Computed values

TaNbGa6 (P4/mmm) by DFT (r2SCAN) → unit-cell volume (8 atoms) 124.8 Å³, volume per atom 15.60 Å³
Sc2GeS (P3m1, #156) by DFT (r2SCAN) → unit-cell volume (Z = 2) 157.0 Å³
Co3Ni2Pt (P-62m, #189) by DFT (r2SCAN) → unit-cell volume 69.06 Å³, number of atoms in the cell 6, volume per atom 11.51 Å³
CaRhZn (Pnma) by DFT (r2SCAN) → unit-cell volume (Z = 4) 228.5 Å³
Pd3WSe5 (R3, #146) by DFT (PBEsol) → unit-cell volume (hexagonal axes, Z = 3) 493.7 Å³, volume per atom 18.29 Å³
YCrSbO6 (P-31c, #163) by r2SCAN+U → unit-cell volume 219.6 Å³, number of formula units Z 2
InGa3Al4Se8 (P3m1) by HSE06+D3 → unit-cell volume (16 atoms) 413.4 Å³
Sc2Ga4AlInO12 (C2, #5) by DFT (PBEsol) → unit-cell volume 454.6 Å³, number of formula units Z 2, volume per atom 11.36 Å³
Al5PSb4 (R3m) by PET-OMAD-S+D3(BJ) (machine-learned potential) → unit-cell volume (hexagonal axes) 791.2 Å³, number of formula units Z 3, volume per atom 26.37 Å³
MnSiO3 (Pmma, #51) by rVV10 (remark: not the ground state) → unit-cell volume 122.0 Å³, number of atoms in the cell 10
MoB (I41/amd) by DFT (PBEsol) → unit-cell volume 162.8 Å³, number of formula units Z 8
CoNi2Ga4 (I4/mmm) by DFT (r2SCAN) → unit-cell volume 184.7 Å³, number of atoms in the cell 14
Ti6AgSn (P-6m2, #187) by DFT (PBEsol) → unit-cell volume 135.6 Å³, number of atoms in the cell 8
L10 NiCu by MACE-MPA-0 (machine-learned potential) → unit-cell volume (2 atoms) 22.93 Å³
Ti7S12 (P-1) by DFT (r2SCAN) → unit-cell volume 705.3 Å³, number of formula units Z 2
La2ScFeO6 (P-6m2, #187) by hybrid DFT (HSE06) → unit-cell volume (Z = 1) 179.7 Å³, volume per atom 17.97 Å³